{"formula": "LuTe3", "sg": "Cmcm", "xc": "r²SCAN + SOC", "remark": "The undoped crystal's own electrons and holes change the coefficient by 10 μV/K or more up to 10²⁰ per cm³ at 300 K, up to 10²¹ at 600 K and up to 10²¹ at 900 K, and the second set's often at heavier doping and lower temperature too. Those values, of which some even have their sign reversed, hang on the overlap, and on giving electrons and holes the same relaxation time. r2SCAN can close a real gap", "thermopower of the undoped material at room temperature assuming DOS-proportional scattering [μV/K]": -19, "thermopower of the undoped material at 600 K assuming DOS-proportional scattering [μV/K]": -32, "thermopower of the undoped material at 900 K assuming DOS-proportional scattering [μV/K]": -39}
{"formula": "CuInMo2O8", "sg": "C2/c", "xc": "r²SCAN + SOC", "remark": "The undoped crystal's own electrons and holes change the coefficient by 10 μV/K or more up to 10¹⁹ per cm³ at 600 K and up to 10²⁰ at 900 K, and the second set's often at heavier doping and lower temperature too. Those values, of which some even have their sign reversed, hang on the gap, and on giving electrons and holes the same relaxation time. r2SCAN usually makes a gap too narrow. HSE06 gives these bands a gap of 1.18 eV", "thermopower of the undoped material at room temperature assuming DOS-proportional scattering [μV/K]": -480, "thermopower of the undoped material at 600 K assuming DOS-proportional scattering [μV/K]": -299, "thermopower of the undoped material at 900 K assuming DOS-proportional scattering [μV/K]": -216}